Computed values

According to HSE12s, Al1 La2 O6 Sc1 (R3̄) has an onset of strong absorption (10 per μm) of 6.546 eV, a reflectance at 589 nm of 11.79 %, a refractive index at 589 nm of 2.046, an extinction coefficient at 589 nm of 0.000, a refractive index at 193 nm of 2.787 and an extinction coefficient at 193 nm of 0.052. According to GGA-PBEsol, As3 P1 Ru2 (Pm) has an onset of strong absorption (10 per μm) of 1.241 eV, a reflectance at 589 nm of 47.13 %, a refractive index at 589 nm of 4.979, an extinction coefficient at 589 nm of 1.386, a refractive index at 193 nm of 1.339 and an extinction coefficient at 193 nm of 2.884. At the r²SCAN level, MgGeF6 (P-31c) shows an onset of strong absorption (10 per μm) of 7.731 eV, a reflectance at 589 nm of 2.966 %, a refractive index at 589 nm of 1.416, an extinction coefficient at 589 nm of 0.000, a refractive index at 193 nm of 1.525 and an extinction coefficient at 193 nm of 0.000. At the r²SCAN level, Ge2 Pb1 S1 Se2 (Imm2) (under 2 GPa) shows an onset of strong absorption (10 per μm) of 1.278 eV, a reflectance at 589 nm of 52.08 %, a refractive index at 589 nm of 5.041, an extinction coefficient at 589 nm of 2.364, a refractive index at 193 nm of 1.056 and an extinction coefficient at 193 nm of 1.904. According to evGW@r2SCAN, SnGeSe4 (P2221) (2 + 2 superlattice) has an onset of strong absorption (10 per μm) of 3.323 eV, a reflectance at 589 nm of 20.59 %, a refractive index at 589 nm of 2.661, an extinction coefficient at 589 nm of 0.000, a refractive index at 193 nm of 2.091 and an extinction coefficient at 193 nm of 2.134. At the r²SCAN level, Ge1 Mo1 Si1 (P3₂12) shows an onset of strong absorption (10 per μm) of 1.119 eV, a reflectance at 589 nm of 53.09 %, a refractive index at 193 nm of 2.338 and an extinction coefficient at 193 nm of 3.631. In the lab, MgSO4 (phase not stated) shows a refractive index of 1.58 (powder, filler pigment). According to r²SCAN, MgSO4 (I-4) has an onset of strong absorption (10 per μm) of 8.575 eV, a reflectance at 589 nm of 3.124 %, a refractive index at 589 nm of 1.429, an extinction coefficient at 589 nm of 0.000, a refractive index at 193 nm of 1.543 and an extinction coefficient at 193 nm of 0.000. At the SOGGA level, SrCaTi2O6 (P4/mmm) (1 + 1 superlattice) shows an onset of strong absorption (10 per μm) of 2.658 eV, a reflectance at 589 nm of 23.31 %, a refractive index at 589 nm of 2.867, an extinction coefficient at 589 nm of 0.004, a refractive index at 193 nm of 2.126 and an extinction coefficient at 193 nm of 1.015.